Computed values

compound, symmetry, method, result
orthorhombic PdRh2Te2, "Ibam, orthorhombic", DFT (r2SCAN), interband ε2 at 0.5 eV 73; interband ε2 at 0.75 eV 48; interband ε2 at 1 eV 31; interband ε2 at 1.25 eV 37; interband ε2 at 1.5 eV 32; interband ε2 at 2 eV 22
tetragonal Mg2Ag2Bi, "P4/mbm, tetragonal", DFT (r2SCAN), interband ε2 at 0.5 eV 67; interband ε2 at 0.75 eV 45; interband ε2 at 1 eV 35; interband ε2 at 1.25 eV 38; interband ε2 at 1.5 eV 30; interband ε2 at 2 eV 22
tetragonal LaRhPdGa2, "I-4m2, tetragonal", DFT (r2SCAN), interband ε2 at 3 eV 8.8; interband ε2 at 5 eV 8.3
CoRhTe4, P2/m, r2SCAN+rVV10, interband ε2 at 3 eV 11; interband ε2 at 5 eV 6.3
hexagonal Sr2Au2BiSb, "P-6m2, hexagonal", r2SCAN+rVV10, interband ε2 at 0.5 eV 6.5; interband ε2 at 0.75 eV 9.7; interband ε2 at 1 eV 10; interband ε2 at 1.25 eV 8.6; interband ε2 at 1.5 eV 7.3; interband ε2 at 2 eV 24
orthorhombic La4SbNSe2, "Cmcm, orthorhombic", r2SCAN+rVV10, interband ε2 at 0.5 eV 37; interband ε2 at 0.75 eV 9.7; interband ε2 at 1 eV 8.5; interband ε2 at 1.25 eV 6.0; interband ε2 at 1.5 eV 4.0; interband ε2 at 2 eV 5.3
monoclinic Y2IrAl, "P2_1/m, monoclinic", DFT (r2SCAN), interband ε2 at 3 eV 9.7; interband ε2 at 5 eV 6.0
cubic ScMgPtCu, "F-43m, cubic", DFT (r2SCAN), interband ε2 at 0.5 eV 68; interband ε2 at 0.75 eV 54; interband ε2 at 1 eV 23; interband ε2 at 1.25 eV 11; interband ε2 at 1.5 eV 7.3; interband ε2 at 2 eV 4.8
orthorhombic CrFeB, "Ima2, orthorhombic", DFT (r2SCAN), interband ε2 at 0.5 eV 65; interband ε2 at 0.75 eV 51; interband ε2 at 1 eV 51; interband ε2 at 1.25 eV 38; interband ε2 at 1.5 eV 34; interband ε2 at 2 eV 29
Nb4Mo11B20, Immm, DFT (r2SCAN), interband ε2 at 0.5 eV 86; interband ε2 at 0.75 eV 77; interband ε2 at 1 eV 58; interband ε2 at 1.25 eV 45; interband ε2 at 1.5 eV 37; interband ε2 at 2 eV 20
Ni4RhPt5, P4/mmm, DFT (r2SCAN), interband ε2 at 0.5 eV 87; interband ε2 at 0.75 eV 56; interband ε2 at 1 eV 44; interband ε2 at 1.25 eV 37; interband ε2 at 1.5 eV 34; interband ε2 at 2 eV 22
Ta2WB2, P4/mbm, DFT (r2SCAN), interband ε2 at 0.5 eV 56; interband ε2 at 0.75 eV 49; interband ε2 at 1 eV 42; interband ε2 at 1.25 eV 37; interband ε2 at 1.5 eV 32; interband ε2 at 2 eV 25